Formula; Space group; Theory; Remark; Bulk-to-shear modulus ratio; Longitudinal wave velocity [km/s]; Shear-wave speed cs [km/s]; Mean sound velocity vm [km/s]; Debye temperature [K]; κ_min [W m-1 K-1]
ZrRhPdGa; I-4m2; r²SCAN; metallic, and in good metals electrons carry most of the heat; 3.67; 5.02; 2.25; 2.53; 300; 0.84
Ba3CrO5; I4/mcm; r2SCAN+U; -; 2.03; 4.72; 2.57; 2.87; 331; 0.82
ScPt4Zn3; I4/mmm; r²SCAN; metallic, and in good metals electrons carry most of the heat; 2.53; 4.46; 2.27; 2.54; 308; 0.83
Cu4GaAl; C2/m; r²SCAN; metallic, and in good metals electrons carry most of the heat; 3.28; 5.09; 2.37; 2.67; 343; 1.0
Y2CoCuGe4; Amm2; r²SCAN; metallic, and in good metals electrons carry most of the heat; 2.45; 4.86; 2.50; 2.80; 318; 0.80
FeAs4; C2/m; r²SCAN; -; 1.31; 5.82; 3.58; 3.95; 448; 1.0
SrCa4Pd5; P4/mmm; r²SCAN; metallic, and in good metals electrons carry most of the heat; 2.55; 3.90; 1.98; 2.22; 235; 0.55
Rb2ZrTe3; P21/c; r2SCAN+rVV10; -; 2.45; 2.32; 1.19; 1.34; 118; 0.23